DFT results

| Crystal | Space group | Method | Remark | Result |
|---|---|---|---|---|
| Sc6Ga2O | Fm-3m | MACE-MPA-0 (machine-learned potential) | - | volume of the unit cell (Z = 4) 675.3 Å³ |
| Li$_3$CuO$_2$ | P4$_2$/mnm | r2SCAN | - | volume of the unit cell (12 atoms) 127.1 Å³; volume per atom 10.59 Å³ |
| MgAl | Fd-3m | EAM (force field) | - | volume of the unit cell 616.4 Å³; number of atoms in the cell 32; volume per atom 19.26 Å³ |
| cubic perovskite SrFeO$_3$ | Pm$\bar{3}$m | r²SCANh | - | volume of the unit cell 56.00 Å³; number of formula units Z 1 |
| Ba$_2$SrBr$_6$ | P$\bar{6}$2m | vdW-DF3-opt1 | - | volume of the unit cell 281.3 Å³; number of atoms in the cell 9 |
| LuNbO$_4$ | P$\bar{4}$m2 | PET-MAD-S 1.6 (machine-learned potential) | - | volume of the unit cell 66.20 Å³; number of formula units Z 1; volume per atom 11.03 Å³ |
| Ca$_3$Sc$_4$O$_9$ | R3 | r2SCAN | - | volume of the unit cell (hexagonal axes) 625.9 Å³; number of atoms in the cell 48 |
| CuPO$_2$ | I$\bar{4}$2d | HSE06 | doubtful: it relaxed to a cell whose proportions differ from the given one's by over 8% | volume of the unit cell (Z = 4) 193.4 Å³ |